First-principles data

[DFT-r2SCAN] Y2FePt3Ge4 (space group P-4m2, tetragonal): energy above the convex hull = 37 meV atom⁻¹, crystal binding energy relative to isolated atoms = 5.37 eV per atom, density of states at the Fermi energy = 0.44 per eV per atom, γ_bare = 10.4 mJ/(mol K²), crystal density = 10.17 g/cm3, formation energy with SOC = -0.812 eV per atom
[DFT-r2SCAN] ZrNH (space group F-43m): lowest zone-center optical phonon frequency (negative if imaginary) = 350.4 cm^-1, average linear thermal expansion coefficient at 300 K = 6.584 ppm/°C, Grüneisen constant γ at 300 K = 1.786, constant-pressure heat capacity at 300 K = 42.96 J/(mol K), S(298.15 K) = 40.26 J/(mol K)